Calculated properties

| Formula | Space group | Theory | Remark | Result |
|---|---|---|---|---|
| Ag₃Mn | Cmmm | PET-OMat-S (machine-learned potential) | not the ground state | unit-cell volume 138.3 Å³; number of formula units Z 2 |
| ordered UGe₁.₅Si₁.₅ | Pmmm | DFT (r2SCAN) | - | unit-cell volume 140.8 Å³; number of atoms in the cell 8 |
| C₇NH₃S | P1 | PET-OMat-S+D3(BJ) (machine-learned potential) | - | unit-cell volume 259.5 Å³; number of formula units Z 2 |
| Ti₆O₇ | C2/m | DFT (r2SCAN) | - | unit-cell volume 276.9 Å³; number of formula units Z 2 |
| AuRbCl₃ | P4₂/mnm | r2SCAN+rVV10 | - | unit-cell volume 559.2 Å³; number of atoms in the cell 20 |
| antifluorite Li₂Se | Fm3̄m | RPBE | - | unit-cell volume (Z = 4) 226.5 Å³ |
| Po₆Bi₅AsSe₃ | Cm | PET-MAD-S 1.6+D3(BJ) (machine-learned potential) | - | unit-cell volume (30 atoms) 981.3 Å³ |
| Cu2RuTe3 | Pmn21 | r2SCAN+rVV10 | - | unit-cell volume (48 atoms) 1002 Å³ |
| beta-Y₂Si₂O₇ | C2/m | DFT (r2SCAN) | - | unit-cell volume (Z = 2) 286.9 Å³ |
| SnTi₂ | I4/mmm | MACE-MPA-0 (machine-learned potential) | - | unit-cell volume (6 atoms) 109.9 Å³ |
| Al₉Fe₂Ac | P6/mmm | DFT (r2SCAN) | - | unit-cell volume 211.6 Å³; number of atoms in the cell 12 |
| Mo₄Ti₅ | P3̄m1 | EAM (force field) | - | unit-cell volume 149.3 Å³; number of formula units Z 1 |
| W₂Ti₂CN | Imm2 | MACE-MPA-0 (machine-learned potential) | doubtful: it relaxed to a cell whose proportions differ from the given one's by over 8% | unit-cell volume (Z = 2) 151.8 Å³ |
| SnTi₄O₁₀ | P1̄ | hybrid DFT (HSE06) | - | unit-cell volume 320.4 Å³; number of atoms in the cell 30; volume per atom 10.68 Å³ |
| AuCsSe | Cmcm | DFT (PBE) | - | unit-cell volume 473.4 Å³; number of atoms in the cell 12; volume per atom 39.45 Å³ |
| Mg3Zn2O5 | Immm | DFT (PBEsol) | - | unit-cell volume 190.1 Å³; number of formula units Z 2; volume per atom 9.505 Å³ |
| CuZnP2O7 | C2/m | SevenNet-l3i5 (machine-learned potential) | not the ground state | unit-cell volume (Z = 4) 499.5 Å³ |
| Bi2Te3-type In₂Te₃ | R3̄m | r2SCAN+D3(BJ) | - | unit-cell volume (hexagonal axes) 462.7 Å³; number of atoms in the cell 15; volume per atom 30.85 Å³ |
| Al6AsSb5 | Cm | MACE-MPA-0 (machine-learned potential) | - | unit-cell volume (Z = 2) 688.8 Å³ |
| FeMnSeTe | Pmm2 | rev-vdW-DF2 | - | unit-cell volume 79.04 Å³; number of atoms in the cell 4 |
| Cr₃Fe₂O₁₂ | R3̄ | r2SCAN+U | - | unit-cell volume (hexagonal axes) 1536 Å³; number of atoms in the cell 102 |
| Rb2CdZn2O4 | C2/m | DFT (r2SCAN) | - | unit-cell volume 288.9 Å³; number of formula units Z 2 |
| ZrS₂ | P6₃mc | rev-vdW-DF2 | - | unit-cell volume 136.3 Å³; number of formula units Z 2 |
| TiLi₂Br₆ | P3̄1m | r2SCAN+rVV10 | - | unit-cell volume (Z = 1) 226.5 Å³ |
| AgCd₅ | P6̄m2 | hybrid DFT (HSE06) | - | unit-cell volume (Z = 1) 125.2 Å³ |
| Zr3As | P42/n | DFT (r2SCAN) | - | unit-cell volume 664.6 Å³; number of formula units Z 8 |
| CeBaO₃ | Pnma | hybrid DFT (HSE06) | - | unit-cell volume (Z = 4) 338.2 Å³; volume per atom 16.91 Å³ |
| Na₂SiSe₃ | Cmc2₁ | PET-OMat-S+D3(BJ) (machine-learned potential) | - | unit-cell volume (24 atoms) 647.8 Å³ |
| CoTa | P6₃/mmc | DFT (r2SCAN) | - | unit-cell volume (Z = 6) 166.6 Å³ |
| rock-salt InN | Fm-3m | PET-MAD-S 1.6 (machine-learned potential) | - | unit-cell volume (Z = 4) 100.7 Å³ |
| Np₂KRb₃Se₆ | C2/m | r2SCAN+rVV10 | - | unit-cell volume 780.2 Å³; number of formula units Z 2 |
| Mo₂Ta | Fd3̄m | r2SCAN+SOC | - | unit-cell volume 406.4 Å³; number of formula units Z 8 |